Computed values

At the DFT (r2SCAN) level, monoclinic KEuPdO3 (C2/m) (remark: the magnetic order is undecided) shows a net magnetization of 1.00 μB per atom.
At the HSE06@PBE level, rhombohedral yttrium orthoaluminate (R-3c) (+1% uniaxial strain along [0001]) shows a calculated electronic band gap of 7.05 eV.